DFT results

Crystal & Symmetry & Method & Result \\
\hline
Fe4Ge2Si4Y3 & Cmmm & r²SCAN & cell volume V (26 atoms) 431.3 Å³ \\
CaTiPt2Al & I-4m2 & r²SCAN & cell volume V (Z = 2) 192.6 Å³ \\
CoNa6Se4 & P6_3mc & r²SCAN & cell volume V 529.3 Å³; number of formula units Z 2; volume per atom 24.06 Å³ \\
Sb2SiZn & P3m1 & PET-MAD-S 1.6 (machine-learned potential) & cell volume V 111.2 Å³; number of formula units Z 1; volume per atom 27.80 Å³ \\